First-principles data

formula	symmetry	method	magnetic moment [μB/formula unit]
WS₂	P6₃/mmc	HSE06+D3	0.00